| Crystal | Space group | Theory | Polycrystalline shear wave velocity [km/s] | θ_D from the mean sound velocity [K] |
|---|---|---|---|---|
| Mg4HfZr3Ni8 | I4/mmm | PET-OMat-S (machine-learned potential) | 2.512 | 338.0 |
| ZrGeO4 | Cmmm | vdW-DF-cx | 4.202 | 620.6 |
| Al3InNAs3 | Pmm2, No. 25 | PBEsol | 2.923 | 358.8 |
| Zn2HgCd3Se6 | Cm, No. 8 | PBEsol | 1.752 | 197.6 |
| In4Pd3Ni | Im-3m, No. 229 | PET-OMAD-S (machine-learned potential) | 1.862 | 244.8 |
| Au6NbTa2 | R-3m, No. 166 | PET-MAD-S 1.6 (machine-learned potential) | 1.914 | 248.2 |
| CuGd3O6 | P-1, No. 2 | PBEsol | 2.662 | 376.4 |
| CuAlF6 | P-3 | SevenNet-l3i5 (machine-learned potential) | 3.394 | 483.0 |
| Fe2YSrO5 | P4/mmm, No. 123 | HSE06 | 3.650 | 523.9 |
| GaAlFe6Ge4 | Immm, No. 71 | SevenNet-l3i5 (machine-learned potential) | 2.918 | 397.2 |
| Cd2Mg2TeS3 | Cm, No. 8 | PBEsol | 2.007 | 227.3 |
| Cd4K2RbCsAs4 | C2/m, No. 12 | r2SCAN | 2.035 | 211.9 |
| CdMgO2 | R3m, No. 160 | PBEsol | 2.380 | 332.0 |